Task: estimate the r²SCAN+rVV10 result for CsLaSnI6 (P312).
Answer: electron density of states mass 6.8 m_e, effective density of conduction states at 300 K 4.4e+20 per cm³, distance to the next conduction band 0.02 eV, hole mass 3.6 m_e, hole density of states mass 4.2 m_e and effective density of valence states at 300 K 2.1e+20 per cm³

Q: What does r²SCAN+rVV10 give for K2TlAsCl6 (R3, no. 146)?
A: The electron density of states mass is 1.8 m_e, the effective density of conduction states at 300 K is 6.3e+19 per cm³, the distance to the next conduction band is 0.00 eV, the hole mass is 0.38 m_e, the hole density of states mass is 0.36 m_e and the effective density of valence states at 300 K is 5.5e+18 per cm³.